DFT results

Compound & Space group & Case & Functional & Result & lab value \\
\hline
P-6m2 WC(10-10) on Pm-3m ScPt3(100), fit 2 & - & - & r2SCAN+rVV10 & work of separation W_sep 4.94 J/m2; d_min (film–substrate) 2.18 Å; ΔΦ (WC relative to ScPt3) 0.948 eV & - \\
Sm5Ag2Sb & I4/mcm & (301) surface plane & r2SCAN+rVV10 & surface energy γ 1.22 J/m2 & - \\
VNi2Al & P4/mmm & +1% equibiaxial strain in (001) & r2SCAN+rVV10 & calculated band gap E_g 0.00 eV & unstrained VNi2Al (Heusler, Fm-3m): band gap = 0 eV (a metal, no gap) \\
RuSi & Immm & - & r²SCAN & unscreened intraband plasma energy 4.19 eV; lowest of the three principal unscreened plasma energies 2.35 eV; fraction of incident sunlight absorbed by an opaque specimen 52 %; average interband dielectric loss factor ε″ over the 800–2500 nm band 13 & - \\
LaCoSn3 & I4mm & - & r²SCAN & ρλ product along the least favorable axis 27.7 ×10⁻¹⁶ Ω m² & - \\
K2Tl2PbCl6 & C2/m & - & r2SCAN+rVV10 shifted to the HSE06 gap & RI at 589 nm (vibration direction 28° from a) 1.88; refractive index along the b axis at 589 nm 1.92; principal index of refraction at λ = 589 nm with vibration direction 47° from c 1.93 & - \\
TaI2Cl2 & Immm & substitutional Se impurity at the Cl site (Se_Cl), host decomposition products as atomic reservoirs & r2SCAN+rVV10 with HSE06 band edges & ΔE_f(q = +1) with the Fermi energy at the VBM 0.92 eV; ΔE_f(q = 0) with the Fermi energy at the VBM 1.46 eV; ΔE_f(q = -1) with the Fermi energy at the VBM 2.60 eV & - \\
CdZn2Te3 & Cc & substitutional vanadium impurity at the Zn site, 4a (0.0, 0.25, 0.5) & r2SCAN+rVV10 with HSE06 band edges & 300 K emission peak width (FWHM) for capture of a CBM electron by the +1 charge state 0.26 eV & - \\
Li4PtCrO6 & C2 & - & r²SCAN & net spin moment 0.17 μ_B/atom & - \\
Mg4ZnSSe4 & P1 & -1% strain applied along the [001] axis & HSE & cell length a 5.856 Å; unit-cell edge length b 7.156 Å; length of lattice vector c 7.079 Å; ρ_calc 3.423 g cm⁻³; mean NN distance 2.467 Å; minimum first-shell distance around S 2.374 Å & - \\
Y4Al4O11 & P1 & - & HSE & calculated band gap E_g 2.77 eV & - \\
La2Au4Ge3Sb & P-4m2 & - & r²SCAN & average atomic basin volume of lanthanum from Bader analysis 22.9 Å³; average atomic basin volume of gold from Bader analysis 24.0 Å³; average atomic basin volume of germanium from Bader analysis 18.4 Å³; average atomic basin volume of antimony from Bader analysis 24.4 Å³ & - \\